First-principles data

V3S4 (P63/m) / r²SCAN / fraction of incident sunlight absorbed by an opaque specimen: 64 % / luminous transmittance T_lum for a 10 nm thin film: 48 % / interband ε_2 averaged over 800–2500 nm: 9.6